formula & space group & method & result \\
\hline
Ca3SrS4 & Pm-3m, no. 221 & PET-MAD-S 1.6 (machine-learned potential) & enthalpy of formation -2.47 eV per atom \\
CoYC2 & Amm2, no. 38 & r2SCAN+rVV10 & mass per unit volume 6.03 g/cm^3; energy relative to competing phases -64 meV/atom; cohesive energy (E_coh) 6.59 eV per atom; N(E_F) 0.35 per eV per atom \\